First-principles data

At the r²SCAN+rVV10 level, HfTi4Te10 in C2/m, no. 12 shows a conventional cell volume of 840.0 Å³ and a number of formula units Z of 2. According to PBEsol, BaAgF6 in C2/m, no. 12 has a conventional cell volume (Z = 2) of 237.4 Å³.